Calculated properties

crystal  symmetry  theory  remark  result
Sr2BeSiH2  P63/mmc  r²SCAN+rVV10  -  conventional cell volume (12 atoms) 226.3 Å³
AlB2-type HfB₂  P6/mmm, no. 191  DFT (PBEsol)  -  conventional cell volume 29.19 Å³; number of atoms in the cell 3
CaMg₂Se₃  Immm, no. 71  r²SCAN+D3(BJ)  -  conventional cell volume 263.6 Å³; number of atoms in the cell 12; volume per atom 21.97 Å³
TlCl  Pm-3m  rev-vdW-DF2  -  conventional cell volume (Z = 1) 55.96 Å³
C1b MnPtSb  -  CHGNet 0.3.0 (machine-learned potential)  -  conventional cell volume 245.2 Å³; number of atoms in the cell 12
LiHfZrN₃  C2/m, no. 12  PET-OMat-S (machine-learned potential)  -  conventional cell volume 282.8 Å³; number of formula units Z 4
VNiBi  P6₃/mmc, no. 194  DFT (PBEsol)  not the ground state  conventional cell volume 94.52 Å³; number of atoms in the cell 6
Lu₃Pt  Pnma, no. 62  r2SCAN meta-GGA  -  conventional cell volume 404.2 Å³; number of formula units Z 4; volume per atom 25.26 Å³
TaWMo₄CuIr  Pmm2, no. 25  HSE06 hybrid DFT  -  conventional cell volume 121.6 Å³; number of formula units Z 1; volume per atom 15.21 Å³
pyrite-type PdSe₂  -  r²SCAN+SOC  -  conventional cell volume 242.6 Å³; number of atoms in the cell 12
Sc4Ir2Rh  R-3m  PET-OMat-S (machine-learned potential)  -  conventional cell volume (hexagonal axes) 396.7 Å³; number of atoms in the cell 21
ScSi₂  Cmcm, no. 63  DFT (PBEsol)  -  conventional cell volume 194.3 Å³; number of atoms in the cell 12
ScAlNb₂Te₆  Pnma, no. 62  r²SCAN+rVV10  -  conventional cell volume (Z = 4) 1121 Å³
Ba₂PbSc₂S₆  C2/c, no. 15  r2SCAN meta-GGA  -  conventional cell volume 1105 Å³; number of atoms in the cell 44; volume per atom 25.11 Å³
Sr₉Ta₅TeO₂₄  P1, no. 1  HSE06 hybrid DFT  -  conventional cell volume (78 atoms) 1222 Å³
Li₂PdSn  F-43m, no. 216  DFT (PBE)  -  conventional cell volume 260.0 Å³; number of formula units Z 4
Ba₂Sc₁₀Mg₆Zr₁₄SiC₁₉  P-3m1, no. 164  r2SCAN meta-GGA  -  conventional cell volume 895.4 Å³; number of formula units Z 1
Ca₃W₂O₉  R-3m, no. 166  PET-MAD-S 1.6+D3(BJ) (machine-learned potential)  -  conventional cell volume (hexagonal axes, Z = 3) 496.2 Å³
HgGeTe  Pnma  r²SCAN+rVV10  -  conventional cell volume 362.0 Å³; number of atoms in the cell 12
Li₂InAlS₄  I-4, no. 82  r2SCAN meta-GGA  -  conventional cell volume 340.5 Å³; number of formula units Z 2; volume per atom 21.28 Å³
ZnSnBr6  R-3  PET-OMat-S (machine-learned potential)  -  conventional cell volume (hexagonal axes) 716.3 Å³; number of atoms in the cell 24; volume per atom 29.85 Å³
YLu₃Ni₄Sb₄  P-43m, no. 215  DFT (PBEsol)  -  conventional cell volume 238.5 Å³; number of formula units Z 1
Pd₂AuIn  I4/mmm, no. 139  r2SCAN meta-GGA  -  conventional cell volume 133.3 Å³; number of atoms in the cell 8
Ti₂IrSi₃  P4/mmm, no. 123  r2SCAN meta-GGA  -  conventional cell volume (6 atoms) 83.80 Å³
wurtz-stannite AgCd₂GaS₄  -  BEEF-vdW  -  conventional cell volume (16 atoms) 394.7 Å³; volume per atom 24.67 Å³
Ba₄Pd₄Li₃CuZn₄  R3m, no. 160  PET-OMat-S (machine-learned potential)  -  conventional cell volume (hexagonal axes) 1189 Å³; number of formula units Z 3
LiNbO3-type ZnTiO3  R3c  optPBE-vdW  -  conventional cell volume (hexagonal axes) 320.3 Å³; number of atoms in the cell 30
Al  Fm-3m, no. 225  MACE-MPA-0 (machine-learned potential)  -  conventional cell volume (4 atoms) 65.88 Å³
ZnAl₄As₄S  R3m, no. 160  SG4  -  conventional cell volume (hexagonal axes) 662.7 Å³; number of formula units Z 3
Rh2CuPb  Fm-3m  r²SCAN-L  -  conventional cell volume (16 atoms) 251.2 Å³
Mg₂HfZn₆  Immm, no. 71  r2SCAN meta-GGA  -  conventional cell volume 295.4 Å³; number of atoms in the cell 18
Fr2RbTlCl6  Fm-3m  r²SCAN+rVV10  -  conventional cell volume 1416 Å³; number of atoms in the cell 40